At the GFN1-xTB (tight binding) level, rhombohedral Al7P6Sb (R3m, No. 160) shows a unit cell volume (hexagonal axes) of 918.8 Å³, a number of formula units Z of 3 and a volume per atom of 21.88 Å³.
At the PET-MAD-S 1.6 (machine-learned potential) level, B3As2Sb (Imm2) shows a unit cell volume of 180.9 Å³ and a number of formula units Z of 2.
According to r2SCAN, orthorhombic V6W5Cr (Immm, No. 71) has a unit cell volume of 340.3 Å³, a number of formula units Z of 2 and a volume per atom of 14.18 Å³.
According to PBEsol, tetragonal Ba2LiAgCu2As4 (P-4m2, No. 115) has a unit cell volume of 203.5 Å³, a number of atoms in the cell of 10 and a volume per atom of 20.35 Å³.
According to r2SCAN, Nb3Fe3Ni3InGa2 (Imm2) has a unit cell volume of 329.1 Å³ and a number of formula units Z of 2.
At the r2SCAN level, monoclinic Y2NiZn (P2_1/m, No. 11) shows a unit cell volume (Z = 2) of 172.8 Å³ and a volume per atom of 21.60 Å³.
According to r2SCAN+rVV10, monoclinic Li4PdCrO6 (C2, No. 5) has a unit cell volume of 206.2 Å³ and a number of atoms in the cell of 24.
At the r2SCAN level, trigonal Ni2ZnGe2 (P-3m1, No. 164) shows a unit cell volume (Z = 1) of 68.50 Å³.
According to r2SCAN, triclinic Li4Ge3SiO10 (P1, No. 1) has a unit cell volume of 222.8 Å³ and a number of formula units Z of 1.
According to r2SCAN, orthorhombic K3LaAs2 (Ibam, No. 72) has a unit cell volume of 963.4 Å³, a number of atoms in the cell of 24 and a volume per atom of 40.14 Å³.
According to EAM (force field), CuAl3 (P4/mmm) has a unit cell volume of 62.19 Å³, a number of formula units Z of 1 and a volume per atom of 15.55 Å³.
At the r2SCAN+D3 level, rhombohedral (H3O)MgF3·6H2O (R3, No. 146) shows a unit cell volume (hexagonal axes) of 642.7 Å³ and a number of atoms in the cell of 78.
According to r2SCAN, LaGdV2O8 (I-4m2) has a unit cell volume of 347.3 Å³, a number of atoms in the cell of 24 and a volume per atom of 14.47 Å³.
At the PBEsol level, rhombohedral Zr2InC (R3m, No. 160) shows a unit cell volume (hexagonal axes, 12 atoms) of 214.9 Å³.
At the r2SCAN+U level, rhombohedral Mg3Ni4O8 (R-3m, No. 166) shows a unit cell volume (hexagonal axes) of 431.6 Å³ and a number of formula units Z of 3.
According to r2SCAN+rVV10, monoclinic La3YSe6 (P2_1/c, No. 14) has a unit cell volume (20 atoms) of 590.2 Å³ and a volume per atom of 29.51 Å³.
According to PBEsol, Ba2Sb3AsP2 (P1) has a unit cell volume of 236.8 Å³ and a number of atoms in the cell of 8.
According to r2SCAN, tetragonal ordered SrTe0.5S0.5 (P4/mmm, No. 123) has a unit cell volume (4 atoms) of 132.0 Å³.
According to r2SCAN+D3(BJ)-ATM, trigonal GeGaSbS (P3m1, No. 156) has a unit cell volume of 104.0 Å³ and a number of formula units Z of 1.
At the r2SCAN level, tetragonal Ra2BaZrO5 (P4/mmm, No. 123) shows a unit cell volume (18 atoms) of 340.7 Å³ and a volume per atom of 18.93 Å³.
According to PBE, hexagonal TiGe (P6_3/mmc, No. 194) has a unit cell volume of 86.81 Å³ and a number of formula units Z of 2.
According to PBEsol+D3, COS (R3m) has a unit cell volume (hexagonal axes, 9 atoms) of 159.3 Å³ and a volume per atom of 17.70 Å³.
According to PBE, IrCu4Ga (Cmmm) has a unit cell volume (12 atoms) of 154.6 Å³ and a volume per atom of 12.88 Å³.
According to r2SCAN, Mg3Sb2 (P2/m) has a unit cell volume (Z = 4) of 553.8 Å³.